First-principles data

C1 F1 La1 N2 (space group Cmcm, no. 63) was studied in BSE on r2SCAN, where its linear dichroism of the F K edge equals 0.92 Mb and its depth of the F K edge's first peak under the conduction band by the Bethe-Salpeter equation equals 0.5 eV.